Nb3CN2 (space group Ima2) by PBEsol+DMFT => electronic heat capacity coefficient γ 3.588 mJ/(mol K²)
Sr2HfNiO6 (space group P4/mmm), -0.75% (110) biaxial strain by PBEsol+DMFT => electronic heat capacity coefficient γ 4.27 mJ/(mol K²)